First-principles data

compound & symmetry & method & result \\
\hline
LiNi2Br6 & C2/m & r²SCAN+U+rVV10 & volume magnetization μ0M 0.17 T; P(EF) 74 % \\
AsSc5Sn2 & I4/mcm, no. 140 & r2SCAN & volume magnetization μ0M 0.16 T; P(EF) 62 % \\
LiTl2CeBr6 & P21/c & r²SCAN+U & volume magnetization μ0M 0.035 T \\
Eu2MgMoO6 & C2/m & r2SCAN & volume magnetization μ0M 1.35 T; P(EF) 100 % \\
H2MoNpO6 & P-1, no. 2 & r2SCAN & volume magnetization μ0M 0.31 T \\
Br6MgRbV & C2, no. 5 & r²SCAN+U+rVV10 & volume magnetization μ0M 0.079 T \\
MnPdSe4Ti & Cm, no. 8 & r2SCAN & volume magnetization μ0M 0.30 T; P(EF) -17 % \\
Co5FePt12 & Cmmm, no. 65 & r2SCAN & volume magnetization μ0M 0.80 T; P(EF) -38 % \\
Ag5Ba2Mg5 & Pmmm, no. 47 & r2SCAN & volume magnetization μ0M 0.031 T; P(EF) 13 % \\
As2Ba6NTe & P21/c, no. 14 & r²SCAN+rVV10 & volume magnetization μ0M 0.031 T; P(EF) 80 % \\
Fe2GaNi3 & P-3m1, no. 164 & r2SCAN & volume magnetization μ0M 1.27 T; P(EF) -61 % \\
GaMg2Ru5Si2 & P4/mbm, no. 127 & r2SCAN & volume magnetization μ0M 0.17 T; P(EF) -35 % \\